We ran r2SCAN with HSE06 band edges on the Te vacancy in GeTe2O6 [P2_1/c, monoclinic] and found that its (+/0) defect level above the top of the valence band is 2.09 eV, its (+/0) defect level below the bottom of the conduction band is 3.29 eV, its (0/−) defect level above the top of the valence band is 2.33 eV, its (0/−) defect level below the bottom of the conduction band is 3.05 eV, its (3−/4−) defect level above the top of the valence band is 3.50 eV and its (3−/4−) defect level below the bottom of the conduction band is 1.88 eV. When F on the Se site in SiSe2 (silicon(IV) selenide) [P2_1/c, monoclinic] (reduced coordinates (0.28, 0.03, 0.62), position 4e) is calculated with DD-RSH-CAM, the (+/−) defect level above the top of the valence band is 2.43 eV and the (+/−) defect level below the bottom of the conduction band is 1.34 eV. When the Bi vacancy in kawazulite (Bi2Te2Se) is calculated with hybrid DFT (HSE06), the (3+/+) defect level above the top of the valence band is 0.06 eV, the (3+/+) defect level below the bottom of the conduction band is 0.65 eV, the (+/3−) defect level above the top of the valence band is 0.42 eV and the (+/3−) defect level below the bottom of the conduction band is 0.28 eV. When N on the O site in HfZrO4 (hafnium zirconate) [Cmmm, orthorhombic] (4g site at (0.3, 0, 0)) is calculated with r2SCAN with HSE06 band edges, the (0/−) defect level above the top of the valence band is 1.79 eV and the (0/−) defect level below the bottom of the conduction band is 3.51 eV. We ran r2SCAN with HSE06 band edges on N on the O site in Y4GeO8 [Pnma, orthorhombic] (Wyckoff site 4c, atomic coordinates 0.4, 0.25, 0.31) and found that its (0/−) defect level above the top of the valence band is 1.56 eV and its (0/−) defect level below the bottom of the conduction band is 3.44 eV. When Li on the Mg site in GaMg2CuS4 [I-42m, tetragonal] is calculated with r2SCAN with HSE06 band edges (remark: further charges may be stable), the (0/−) defect level above the top of the valence band is 0.73 eV and the (0/−) defect level below the bottom of the conduction band is 2.23 eV. We ran DFT (r2SCAN) on Hf on the Si site next to Hf on the Si site in alpha-quartz silicon dioxide [P3_221, trigonal] and found that its (+/0) defect level above the top of the valence band is -0.18 eV and its (0/−) defect level above the top of the valence band is 6.19 eV. We ran hybrid DFT (HSE06) on Se on the Al site in Al2Se3 (aluminium selenide) [Cc, monoclinic] (Wyck. 4a, frac. coords. 0 0.07 0) (remark: further charges may be stable) and found that its (0/−) defect level above the top of the valence band is 0.62 eV, its (0/−) defect level below the bottom of the conduction band is 2.27 eV, its (−/3−) defect level above the top of the valence band is 1.87 eV and its (−/3−) defect level below the bottom of the conduction band is 1.02 eV. When F on the Te site in CdTe (cadmium(II) telluride) [P6_422, hexagonal] is calculated with hybrid DFT (HSE06), the (+/0) defect level above the top of the valence band is 0.92 eV and the (+/0) defect level below the bottom of the conduction band is 0.00 eV. In experiments on CdTe (F-43m), the defect level below the conduction band is 13.71 meV, or 0.01371 eV (for F, donor, Te site, tentative assignment, photoluminescence). When Cl on the O site in PbUO8Se2 [Pmc2_1, orthorhombic] (Wyckoff site 4c, atomic coordinates 0.35, 0.35, 0.61) is calculated with hybrid DFT (HSE06), the (+/0) defect level above the top of the valence band is 2.73 eV, the (+/0) defect level below the bottom of the conduction band is 0.82 eV, the (0/−) defect level above the top of the valence band is 3.17 eV and the (0/−) defect level below the bottom of the conduction band is 0.38 eV. We ran DD-RSH-CAM on the Br vacancy in Cs3B6H12Se4Br [P6_3mc, hexagonal] (remark: further charges may be stable) and found that its (+/0) defect level above the top of the valence band is 5.22 eV and its (+/0) defect level below the bottom of the conduction band is 1.91 eV. We ran r2SCAN+rVV10 with HSE06 band edges on Ge on the Mg site in CdMgGe2As4 [I-4, tetragonal] and found that its (2+/+) defect level above the top of the valence band is 0.64 eV, its (2+/+) defect level below the bottom of the conduction band is 0.47 eV, its (+/0) defect level above the top of the valence band is 0.80 eV and its (+/0) defect level below the bottom of the conduction band is 0.31 eV. We ran hybrid DFT (HSE06) on the Cu interstitial in melt-quenched amorphous In0.4O0.6 (site-averaged) (remark: this method failed its lab check; a learned potential made the glass; often metastable) and found that its (2+/+) defect level above the top of the valence band is 2.11 eV and its (2+/+) defect level below the bottom of the conduction band is 0.01 eV. When Na on the Rb site in ReNa3Rb2O6 [C2/m, monoclinic] is calculated with DD-RSH-CAM, the (2+/+) defect level above the top of the valence band is 2.34 eV, the (2+/+) defect level below the bottom of the conduction band is 2.88 eV, the (+/0) defect level above the top of the valence band is 2.70 eV, the (+/0) defect level below the bottom of the conduction band is 2.52 eV, the (0/−) defect level above the top of the valence band is 4.49 eV and the (0/−) defect level below the bottom of the conduction band is 0.73 eV. When Gd on the Cu site in HfScCuS4 [Imma, orthorhombic] is calculated with hybrid DFT (HSE06) (remark: further charges may be stable; 4f levels left out), the (2+/+) defect level above the top of the valence band is 0.87 eV, the (2+/+) defect level below the bottom of the conduction band is 0.03 eV, the (+/0) defect level above the top of the valence band is 0.90 eV and the (+/0) defect level below the bottom of the conduction band is 0.00 eV. When Ge on the Y site next to the O vacancy in cubic yttrium(III) oxide [Ia-3, cubic] is calculated with hybrid DFT (HSE06), the (3+/+) defect level above the top of the valence band is 2.72 eV, the (3+/+) defect level below the bottom of the conduction band is 2.94 eV, the (+/−) defect level above the top of the valence band is 4.31 eV, the (+/−) defect level below the bottom of the conduction band is 1.35 eV, the (−/2−) defect level above the top of the valence band is 4.60 eV and the (−/2−) defect level below the bottom of the conduction band is 1.06 eV. When F on the Se site in CdAg2SiTe2Se2 [C2, monoclinic] is calculated with hybrid DFT (HSE06), the (+/0) defect level above the top of the valence band is 1.31 eV and the (+/0) defect level below the bottom of the conduction band is 0.01 eV. When Pm on the Cu site in Ga2Cu2Se3S [C2, monoclinic] is calculated with hybrid DFT (HSE06) (remark: further charges may be stable; 4f levels left out), the (2+/0) defect level above the top of the valence band is 1.27 eV and the (2+/0) defect level below the bottom of the conduction band is 0.26 eV. We ran hybrid DFT (HSE06) on N on O's site in amorphous ZrSiO4 (mean over sites) (remark: this method failed its lab check; a learned potential made the glass) and found that its (+/0) defect level above the top of the valence band is 1.99 eV, its (+/0) defect level below the bottom of the conduction band is 3.58 eV, its (0/−) defect level above the top of the valence band is 2.19 eV, its (0/−) defect level below the bottom of the conduction band is 3.38 eV, its (+/−) defect level above the top of the valence band is 2.09 eV and its (+/−) defect level below the bottom of the conduction band is 3.48 eV. When N on the O site in AlAgGe2O6 [C2/c, monoclinic] (8f site at (0.15, 0.46, 0.47)) is calculated with hybrid DFT (HSE06) (remark: further charges may be stable), the (0/−) defect level above the top of the valence band is 1.39 eV and the (0/−) defect level below the bottom of the conduction band is 1.85 eV. We ran hybrid DFT (HSE06) on a native Ti interstitial in TiGeO4 [Cmmm, orthorhombic] and found that its (4+/3+) defect level above the top of the valence band is 2.79 eV and its (4+/3+) defect level below the bottom of the conduction band is 0.10 eV. When Si vacancy in Ru3Al2Si3 [P-1] (site 2i at 0.27 0.03 0.52) is calculated with DD-RSH-CAM, the (0/−) defect level above the top of the valence band is 0.00 eV, the (0/−) defect level below the bottom of the conduction band is 0.42 eV, the (−/2−) defect level above the top of the valence band is 0.00 eV, the (−/2−) defect level below the bottom of the conduction band is 0.42 eV, the (2−/3−) defect level above the top of the valence band is 0.02 eV and the (2−/3−) defect level below the bottom of the conduction band is 0.40 eV. We ran r2SCAN with HSE06 band edges on the Cd vacancy in CdRb2CsH5 [I4/mcm, tetragonal] and found that its (2+/0) defect level above the top of the valence band is 1.61 eV, its (2+/0) defect level below the bottom of the conduction band is 2.18 eV, its (0/2−) defect level above the top of the valence band is 2.96 eV and its (0/2−) defect level below the bottom of the conduction band is 0.82 eV. When Sb on the Te site in monoclinic gallium(II) telluride [C2/m, monoclinic] (site multiplicity 4, Wyckoff letter i, coordinates 0.34, 0, 0.32) is calculated with r2SCAN+rVV10 with HSE06 band edges, the (0/−) defect level above the top of the valence band is 0.09 eV and the (0/−) defect level below the bottom of the conduction band is 1.59 eV. We ran r2SCAN+rVV10 with HSE06 band edges on substitutional N in trigonal elemental selenium [P3_121, trigonal] and found that its (+/0) defect level above the top of the valence band is 0.19 eV, its (+/0) defect level below the bottom of the conduction band is 1.38 eV, its (0/−) defect level above the top of the valence band is 0.60 eV and its (0/−) defect level below the bottom of the conduction band is 0.97 eV. When the Cl interstitial in melt-quenched amorphous Hf0.3333O0.6667 (site-averaged) is calculated with hybrid DFT (HSE06) (remark: this method failed its lab check; a learned potential made the glass), the (+/0) defect level above the top of the valence band is 2.02 eV, the (+/0) defect level below the bottom of the conduction band is 3.60 eV, the (0/−) defect level above the top of the valence band is 1.19 eV, the (0/−) defect level below the bottom of the conduction band is 4.42 eV, the (+/−) defect level above the top of the valence band is 1.61 eV and the (+/−) defect level below the bottom of the conduction band is 4.01 eV. We ran r2SCAN with HSE06 band edges on F on the O site in SrBa2TeO6 [R-3, rhombohedral] and found that its (+/−) defect level above the top of the valence band is 3.71 eV and its (+/−) defect level below the bottom of the conduction band is 1.57 eV. When Er on the Au site in AuK5P2 [P6_3/mmc, hexagonal] is calculated with DD-RSH-CAM (remark: 4f levels left out), the (2+/+) defect level above the top of the valence band is 0.05 eV, the (2+/+) defect level below the bottom of the conduction band is 1.65 eV, the (+/0) defect level above the top of the valence band is 0.94 eV and the (+/0) defect level below the bottom of the conduction band is 0.76 eV. We ran r2SCAN+rVV10 with HSE06 band edges on Te on the Se site in skippenite (Bi2TeSe2) [R-3m, rhombohedral] and found that its (2+/0) defect level above the top of the valence band is 0.08 eV and its (2+/0) defect level below the bottom of the conduction band is 1.11 eV. We ran hybrid DFT (HSE06) on F vacancy in Ba2Y(CO3)2F3 [Pbcn] (site 4c at 0 0.1 0.25) (remark: further charges may be stable) and found that its (+/0) defect level above the top of the valence band is 5.41 eV, its (+/0) defect level below the bottom of the conduction band is 1.95 eV, its (0/−) defect level above the top of the valence band is 6.07 eV and its (0/−) defect level below the bottom of the conduction band is 1.30 eV. We ran r2SCAN with HSE06 band edges on the H interstitial in ilmenite-type LN [R-3, rhombohedral] (remark: further charges may be stable) and found that its (+/−) defect level above the top of the valence band is 4.07 eV and its (+/−) defect level below the bottom of the conduction band is 1.42 eV. We ran DD-RSH-CAM on the O vacancy in titanite-type AlCaSiO4F (8f site at (0.2, 0.43, 0.91)) (remark: further charges may be stable) and found that its (2+/0) defect level above the top of the valence band is 5.71 eV and its (2+/0) defect level below the bottom of the conduction band is 3.91 eV.